According to r²SCAN+rVV10, cubic NiO(100)/orthorhombic BaGeO$_{3}$(001) has a work of interfacial separation of 0.901 J/m², a shortest film–substrate distance of 2.11 angstrom and an interface dipole potential step ΔV of 1.84 eV.
According to r2SCAN, PtRhO$_{4}$ (Cmmm) has a NN Pt–O separation of 1.97 angstrom and a NN Rh–O separation of 1.97 angstrom.
According to HSE06, ScRuNOF$_{6}$ (Ima2) has a computed E$_{g}$^dir of 4.15 eV.
According to an optimally tuned hybrid (PBE-based), Ag$_{2}$SnTe$_{2}$S (Cmc2$_{1}$) has a short-range HFX fraction α$_{SR}$ (tuned) of 31.4 % and a Wannier spread Ω of the orbital used for tuning of 2.98 Å².
According to r2SCAN, neutral V$_{Mg}$ in Mg$_{2}$Pd$_{6}$B (P-62m) (Mg-rich limit) has a formation energy E$_{f}$ of 2.18 eV.
According to HSE06, CaLaTi$_{2}$O$_{6}$ (Pc) has a max. abs. magnetic moment per Ti atom (within atomic spheres) of 0.61 Bohr magnetons.
At the r²SCAN+rVV10 level, TbBrCl$_{2}$ (C2/m) shows a volume per atom of 31.7 A^3/atom.
At the HSE06 level, NaTb(SO$_{4}$)$_{2}$·H$_{2}$O (P3$_{1}$21) shows an electronic dielectric constant of 2.49, a RI of 1.58, an optical birefringence of 0.050, a normal-incidence reflectance below the band gap of 0.050 and an electronic contribution to the polarizability of 13.6 Å³ per formula unit.
At the r2SCAN level, ordered In$_{0.5}$Al$_{0.5}$N (Pmc2$_{1}$) shows a computed E$_{g}$^dir of 1.78 eV. In the lab, In0.5Al0.5N (alloy, wurtzite, P63mc) shows an optical gap of 2.56 eV (film, sputtered on sapphire, degenerate n-type 10^20-10^21 cm-3, Burstein-Moss shifted).
At the r2SCAN level, Sr$_{2}$RuO$_{5}$ (Pnma) shows an effective mass of electrons of 13.00 m0.
At the r²SCAN+rVV10 level, TlYTe$_{2}$ (R-3m) (temperature: 300 K) shows a single-grain lattice thermal conductivity κ$_{l}$ (a axis, 100 nm grain) of 1.1 W/m-K, a lattice contribution to the thermal conductivity along b within one grain of size 100 nm of 1.1 W/m-K and a lattice contribution to the thermal conductivity along c within one grain of size 100 nm of 0.74 W/m-K.
According to r2SCAN, Rh$_{4}$PdSi$_{2}$ (R-3m) has a density of states within about 0.2 eV of the Fermi energy of 0.536 states/eV per atom, a G$_{VRH}$ of 46.93 GPa, a Young's modulus (Voigt–Reuss–Hill average) of 130.4 GPa, an elastic constant C$_{11}$ of 298.4 GPa, an elastic constant C$_{12}$ of 241.8 GPa and an elastic constant C$_{13}$ of 173.3 GPa.
According to mBEEF, the (101) face of NaAlPo$_{2}$ (I4/mcm) (slab thickness = 8.0 Å) has a surface ionization energy of 5.11 eV.
According to r2SCAN, a substitutionally disordered alloy of Ba(Fe$_{x}$Ir$_{1-x}$)$_{2}$P$_{2}$ (x = 0.75) (I4/mmm) has a volume per atom of 19.3 A^3/atom.
According to r2SCAN, K$_{3}$V(O$_{2}$)$_{4}$ (I-42m) has a m$_{e}$* in the ab plane of 5.4 m0 and an effective mass of electrons along the crystallographic c axis of 10 m0.
According to HSE06 with spin-orbit coupling, K2BaHgSb2 (Pmc21) has a bandgap calculated using HSE06 with SOC of 0.19 eV, a spin splitting at the top of the valence band with the HSE06 hybrid functional of 19 meV, a HSE06 Rashba coefficient α$_{R}$ at the VBM of 1.04 eV Å, a uniaxial share of the spin texture around the valence band maximum, calculated with HSE06 of 100 %, a HSE06-calculated overall uniaxial share of spin polarisation at the valence band edge of 99 % and a CBM spin splitting (HSE06) of 19 meV.
According to r²SCAN+rVV10, hexagonal C(0001)/triclinic Mg$_{2}$V$_{2}$O$_{7}$(001) has a shortest film–substrate distance of 3.01 angstrom and an interface dipole potential step ΔV of -0.337 eV.
According to PBEsol+DMFT, the (001) face of FeCu$_{8}$ (I4/mmm) (slab thickness = 3.5 Å) (remark: not the ground state) has a maximum long-time d-shell magnetic moment in the paramagnetic phase of 2.821 Bohr magnetons and a maximum instantaneous local moment of a d shell of 2.886 Bohr magnetons.
According to r2SCAN, CsAlSiO$_{4}$ (Pna2$_{1}$) has a C11 of 50.8 GPa, a C12 of 44.7 GPa, a C13 of 39.6 GPa, a C22 of 100 GPa, a C23 of 23.0 GPa and a C33 of 128 GPa.
At the HSE06 + spin-orbit coupling level, mobile holes (h⁺) in Ruddlesden–Popper Ba$_{3}$Zr$_{2}$O$_{7}$ shows a 600 K Seebeck coefficient when doped to 1e+18 carriers per cubic centimeter of 832 μV/K, a 600 K Seebeck coefficient when doped to 1e+19 carriers per cubic centimeter of 634 μV/K, a 600 K Seebeck coefficient when doped to 1e+20 carriers per cubic centimeter of 436 μV/K and a 600 K Seebeck coefficient when doped to 1e+21 carriers per cubic centimeter of 242 μV/K.
According to r²SCAN+rVV10, Nb3Cl8 (P-3m1) has a NN Nb–Cl separation of 2.43 angstrom.
According to r²SCAN with HSE06 band edges, Ti$_{i}$ in wurtzite AlN (defect formation energy minimized over growth conditions) has a charge-state -2 formation energy (E$_{F}$ at the VB maximum) of 22.02 eV.
According to r²SCAN+rVV10, Cs3Sm2TbS6 (C2/m) has an energy separation ΔE to the next valence band of 0.00 eV.
According to r²SCAN+rVV10, cubic Ge(111)/monoclinic MgWO$_{4}$(010) has a work of interfacial separation of 0.426 J/m², a shortest film–substrate distance of 2.13 angstrom and an interface dipole potential step ΔV of 1.41 eV.